First-principles data

crystal & space group & case & functional & remark & γ_surf [J/m^2] \\
\hline
UO2(IO3)2 & P21/c & (010) surface, ending in O over I & r2SCAN meta-GGA & - & 0.3 \\
ZrTiSn(10-10) surface & P-62m & 19.3 Å film & DFT (PBEsol) & - & 2.1 \\
AlSi2C2N(10-10) surface & P6_3mc & - & r2SCAN meta-GGA & - & 2.6 \\
Sc2S3(001) surface & Fddd & 10.9 Å film & DFT-LDA & doubtful: it includes the strain energy of another functional's geometry & 0.7 \\
HfZn8(100) surface & I4/mmm & 8.3 Å film & r2SCAN meta-GGA & - & 1.1 \\
ErScNi(001) surface & Pmc2_1 & no spin & r2SCAN meta-GGA & - & 1.3 \\
SrTiO3(11-20) surface & R-3 & 5.4 Å film & r2SCAN+D3(BJ)-ATM+SOC & doubtful: it includes the strain energy of another functional's geometry & 0.8 \\
Ca3Mg4In4(121) surface & Immm & - & r2SCAN meta-GGA & - & 0.7 \\